| crystal | space group | case | functional | remark | result |
|---|---|---|---|---|---|
| Ba(OH)Br | Pnma | - | r2SCAN meta-GGA | - | field gradient Vzz (Ba) 11.4 ×10²¹ V/m²; field gradient's asymmetry (Ba) 0.63; quadrupole coupling size (Ba) 64.9 MHz; highest NQR line (Ba) 34.5 MHz; field gradient Vzz (O) 13.6 ×10²¹ V/m²; field gradient's asymmetry (O) 0.06 |
| monoclinic Tl2S5 | #12 | - | GGA-PBEsol | doubtful: the gap is so narrow that the bands may be inverted | hole mass (harmonic mean over directions) 0.293 m_e |
| monoclinic CsNaCoBr4 | #11 | - | r2SCAN+U+rVV10 | - | Curie Weiss temperature -6.1 K |
| tetragonal Mn3Co4Ga | #139 | - | r2SCAN meta-GGA | - | largest atomic moment 3.12 μB; magnetisation 1.55 T; size of the spin polarisation at Fermi level 72 %; lead of parallel spins over the best other order 94 meV per magnetic atom |
| Ca3Sc2Si3O12 garnet | - | - | r2SCAN meta-GGA | - | shear modulus 81.3 GPa; Young's modulus 205 GPa; Poisson ratio 0.26; density 3.52 g/cm³; hydrostatic bulk modulus 144 GPa; universal anisotropy index 0.11 |
| Li3Sn2 | P21/m | - | r2SCAN meta-GGA | - | unscreened plasma energy of free electrons 5.00 eV; least unscreened plasma energy over polarisations 2.08 eV; lowest plasmon 12.83 eV; plasmonic quality −ε1/ε2 at 633 nm 0.07; sunlight absorbed by an opaque piece 37 %; daylight through a 10 nm film 22 % |
| trigonal In6P2AsSb3 | #156 | - | GGA-PBEsol | without LO-TO splitting | top optical phonon 307 cm⁻¹ |
| KLiNp2Cl8 | P-1 | - | r2SCAN+U | - | field gradient Vzz (K) -1.66 ×10²¹ V/m²; field gradient's asymmetry (K) 0.22; quadrupole coupling size (K) 2.41 MHz; highest NQR line (K) 1.22 MHz; field gradient Vzz (Li) 0.118 ×10²¹ V/m²; field gradient's asymmetry (Li) 0.23 |
| monoclinic Zn2Sc2S5 | #8 | - | r2SCAN+rVV10 | - | energy of formation -1.65 eV per atom |
| tetragonal BaTaP | #129 | - | r2SCAN+rVV10 | - | electrons per atom (filled shells, Ba 5p) 6.0; band centre from the Fermi level (filled shells, Ba 5p) -14.13 eV; electrons per atom (filled shells, Ta 5d) 4.2; band centre from the Fermi level (filled shells, Ta 5d) -2.40 eV; electrons per atom (filled shells, P 3p) 4.2; band centre from the Fermi level (filled shells, P 3p) -3.69 eV |
| tetragonal RaPm2PdO5 | #127 | - | HSE06 hybrid DFT | 4f levels left out | calculated band gap 3.97 eV |
| orthorhombic Lu2WO6 | #19 | C_O, 4a (0.18, 0.64, 0.82) | r2SCAN with HSE06 band edges | further charges may be stable | transition level above valence band (+4/+1) 2.66 eV; transition level below conduction band (+4/+1) 2.30 eV |
| cubic RuGe | #221 | - | DFT-LDA | - | volume 13.2 Å³ per atom |
| tetragonal Ti4O5 | #87 | (310) surface | r2SCAN meta-GGA | - | surface energy 1.11 J/m² |
| orthorhombic Sc2Pd3 | #63 | - | r2SCAN meta-GGA | - | nearest neighbours (Sc–Pd) 2.67 Å |
| monoclinic Ni3Cu2Ga2 | #12 | - | r2SCAN meta-GGA | - | interband ε2 (3 eV) 9.2; interband ε2 (5 eV) 8.8 |